[rev-vdW-DF2] Bi3SbTe6 in R-3m, R-3m order with 0% unlike pairs: total-energy difference E − E(ordered R3m) = -0.360 meV per atom